Within r2SCAN+rVV10, orthorhombic PtGe2(010) deposited on cubic KBr(100) (remark: this method failed a lab check: work of separation) is found to have a work of separation of 0.287 J/m².

TiZrCS [P6_3mc] was studied in r²SCAN (remark: metallic, and in good metals electrons carry most of the heat), where its bulk over shear modulus equals 1.42, its longitudinal sound speed equals 7.96 km/s, its transverse sound speed equals 4.80 km/s, its mean sound speed equals 5.31 km/s, its Debye temperature equals 656 K and its minimum lattice thermal conductivity equals 1.7 W/(m K).

Within r²SCAN, KMgP3O9 [P-6c2] is found to have a largest Pockels coefficient of 0.19 pm/V, a largest n3r of 0.69 pm/V and a largest n3r over the permittivity along the field of 0.13 pm/V.

Within r2SCAN+rVV10, Y6Sb5Te [C2/m] is found to have a volume of 29 Å³/atom.

Within r2SCAN+rVV10, thallium plutonium chloride (TlPu2Cl6) [P-31m] is found to have a states at Fermi level with spin-orbit coupling of 0.74 per eV per atom.

CuSO4 [P-1] was studied in r²SCAN, where its distance to the next valence band of its spin equals 0.26 eV.

indium ruthenium fluoride (InRuF6) [C2/m] was studied in r2SCAN+rVV10, where its energy above hull equals 75 meV/atom, its cohesive energy equals 4.11 eV/atom and its density equals 5.24 g/cm³.

Within r²SCAN, strontium palladium gold arsenide (Sr2Pd3AuAs4) [P-4m2] is found to have a colour CIELAB (L*) of 74, a colour CIELAB (a*) of 4, a colour CIELAB (b*) of 18 and a colour CIELAB (C*) of 19.

the Ni-Pd-Cu compound NiPdCu3 [P-1] was studied in r²SCAN, where its nearest neighbours (Ni–Ni) equals 2.41 Å, its nearest neighbours (Cu–Cu) equals 2.47 Å, its nearest neighbours (Ni–Cu) equals 2.48 Å and its nearest neighbours (Pd–Cu) equals 2.55 Å.

Within r2SCAN with spin–orbit coupling, electrons in CuBe2GaSe4 [I-42m] is found to have a Seebeck coefficient at 600 K (doping 1e+18 per cm³) of -566 μV/K, a Seebeck coefficient at 600 K (doping 1e+19 per cm³) of -372 μV/K, a Seebeck coefficient at 600 K (doping 1e+20 per cm³) of -199 μV/K and a Seebeck coefficient at 600 K (doping 1e+21 per cm³) of -82 μV/K.

Within r²SCAN, the Co-Zn compound Co13Zn3 [Amm2] is found to have a states at the Fermi level per eV per atom of its element (Co 3d) of 0.75 and a states at the Fermi level per eV per atom of its element (Zn 3d) of 0.016.

Within GW (G0W0 from r2SCAN), bridgmanite (MgSiO3) [Pnma] is found to have a theoretical least direct gap of 9.62 eV, a quasiparticle weight at valence top of 0.82 and a quasiparticle weight at conduction bottom of 0.86. As measured, MgSiO3 (enstatite, Pbca) has a band gap of 8.8 eV (300 K, normal-incidence specular reflectance).

AuS [C2/m] (temperature: 300, mass of: S, mass: 79.0) was studied in Boltzmann equation in r2SCAN+rVV10, with S's mass set to 79, where its mean lattice thermal conductivity at 300 K by the Boltzmann equation in r2SCAN, with one element's mass changed equals 10.95 W/(m K), its lattice thermal conductivity in its best direction at 300 K by the Boltzmann equation in r2SCAN, with one element's mass changed equals 22.36 W/(m K), its lattice thermal conductivity in its worst direction at 300 K by the Boltzmann equation in r2SCAN, with one element's mass changed equals 1.82 W/(m K), its ratio of the best direction's lattice thermal conductivity to the worst's at 300 K by the Boltzmann equation in r2SCAN, with one element's mass changed equals 12.28, its mean lattice thermal conductivity with one isotope of each element at 300 K by the Boltzmann equation in r2SCAN, with one element's mass changed equals 11.01 W/(m K) and its mean width of the phonons, as a share of their frequency, at 300 K by the Boltzmann equation in r2SCAN, with one element's mass changed equals 0.55 %.

Within PET-OMat-S (machine-learned potential), rubidium bismuth telluride (RbBiTe2) [R-3m] is found to have an energy of formation of -0.6 eV/atom.

Within r2SCAN+rVV10, Cs4As2O5 [Cm] is found to have a distance to the next valence band of 0.67 eV.

Within r²SCAN, Am2Zr2O7 [Fd-3m] is found to have an energy above hull of 0.0 meV/atom, a cohesive energy of 6.80 eV/atom, a density of 8.56 g/cm³ and a formation energy with spin-orbit coupling of -3.563 eV/atom.

the Nb-Pd-Pt compound Nb5PdPt4 [P4/mmm] was studied in r²SCAN, where its states at Fermi level with spin-orbit coupling equals 0.58 per eV per atom.

Na3B6O10Cl [P2_12_12_1] was studied in r²SCAN, where its bulk over shear modulus equals 1.39, its longitudinal sound speed equals 6.01 km/s, its transverse sound speed equals 3.64 km/s, its mean sound speed equals 4.02 km/s, its Debye temperature equals 526 K and its minimum lattice thermal conductivity equals 1.4 W/(m K).

Within r2SCAN+rVV10, potassium bismuth hydride (K4BiH) [Cmcm] is found to have an electron mass (along c) of 0.35 m_e, an electron mass (along b) of 0.41 m_e and an electron mass (along a) of 0.77 m_e.

tetragonal ADA (NH6AsO4) was studied in r²SCAN (remark: signs depend on the cell's orientation), where its second-harmonic coefficient (d14) equals 0.70 pm/V.

Rb2TaNiSe4 [Fddd] was studied in r2SCAN+rVV10, where its nearest neighbours (Ni–Se) equals 2.39 Å, its nearest neighbours (Ta–Se) equals 2.41 Å and its nearest neighbours (Rb–Se) equals 3.53 Å.

the La-Rh-Sn compound LaRh3Sn2 [P6mm] was studied in r²SCAN, where its width of hyperbolic range equals 0.00 eV and its mean interband ε2 from 800 to 2500 nm equals 24.

strontium mercury oxide (SrHgO2) [P6_3/mmc] was studied in r2SCAN+D3(BJ)-ATM, where its lowest optical phonon at the zone centre (negative if imaginary) equals 15.22 cm⁻¹, its mean electronic relative permittivity equals 3.569, its long-wavelength refractive index (mean over directions) equals 1.889 and its birefringence (extraordinary less ordinary index) equals 0.273.

Within WC, the Co-Al compound Co2Al3 [P-3m1] is found to have a volume of 13 Å³/atom.